Computed values

DFT-r2SCAN predicts that NbO(AsO4) [P4/n] has a cell volume of 176.1 Å³ and a number of atoms in the cell of 14.
r2SCAN+rVV10 gives Bi2Mg2Li4Se [P-3m1] a cell volume of 210.2 Å³ and a number of formula units Z of 1.
DFT-PBEsol gives AlHfC2 [P4/mmm] a cell volume (Z = 1) of 45.13 Å³ and a volume per atom of 11.28 Å³.
PET-OMAD-S (machine-learned potential) gives InTe2 [C2/m] a cell volume of 362.0 Å³ and a number of atoms in the cell of 12.
DFT-PBEsol predicts that GaBP2 [P-4m2] has a cell volume (Z = 1) of 62.10 Å³.
DFT-PBEsol gives Cd2Pd2Sr2Ba [C2/c] (remark: doubtful: it relaxed to a cell whose proportions differ from the given one's by over 8%) a cell volume of 806.9 Å³, a number of formula units Z of 4 and a volume per atom of 28.82 Å³.
DFT-PBEsol gives tribarium tungstate [C2/m] a cell volume of 331.2 Å³ and a number of formula units Z of 2.
DFT-PBEsol gives ordered Mg0.5Cd0.5Se0.5S0.5 [I41md] a cell volume (16 atoms) of 320.4 Å³ and a volume per atom of 20.02 Å³.
DFT-r2SCAN predicts that V2Ta2HfC4As [P63/mmc] has a cell volume of 233.2 Å³ and a number of formula units Z of 2.
DFT (LDA) gives Ca5Si3 [I4/mcm] a cell volume of 817.3 Å³, a number of atoms in the cell of 32 and a volume per atom of 25.54 Å³.
DFT (LDA) predicts that SnSeTe [P3m1] has a cell volume (3 atoms) of 78.73 Å³ and a volume per atom of 26.24 Å³.
DFT-r2SCAN gives zirconium diphosphide [Pnma] a cell volume (Z = 4) of 202.1 Å³.
PET-OMAD-S (machine-learned potential) predicts that Hg3STe2 [Cmc21] has a cell volume of 748.4 Å³ and a number of atoms in the cell of 24.
DFT-r2SCAN predicts that CuPd4V [Pmmm] has a cell volume (Z = 1) of 84.96 Å³.
DFT-HSE06 gives Li3Bi5P6O24 [P1] a cell volume (Z = 1) of 519.8 Å³ and a volume per atom of 13.68 Å³.
DFT-r2SCAN gives W2Tc3Al [P4/mmm] a cell volume (6 atoms) of 88.62 Å³ and a volume per atom of 14.77 Å³.
DFT (LDA) predicts that SnMn3As [P-4m2] has a cell volume (5 atoms) of 85.00 Å³.
r2SCAN+U gives MoO5P [P4/n] a cell volume of 164.4 Å³ and a number of formula units Z of 2.
vdW-DF3-opt2 gives CdKI3 [R3c] a cell volume (hexagonal axes) of 1170 Å³ and a number of formula units Z of 6.
DFT-r2SCAN gives Ir3CoLa2B4C2 [P42/mcm] a cell volume of 306.4 Å³ and a number of formula units Z of 2.
DFT-HSE06 gives Al5NiLa3 [P-62m] a cell volume of 206.3 Å³, a number of atoms in the cell of 9 and a volume per atom of 22.93 Å³.
r2SCAN+U+rVV10 gives diiron trioxide [C2/m] a cell volume (Z = 4) of 221.4 Å³.
DFT-PBEsol predicts that SnSi3 [R3m] has a cell volume (hexagonal axes) of 279.9 Å³, a number of formula units Z of 3 and a volume per atom of 23.32 Å³.
DFT-r2SCAN predicts that Zr2GaSiTe2 [P-4m2] has a cell volume of 141.1 Å³ and a number of formula units Z of 1.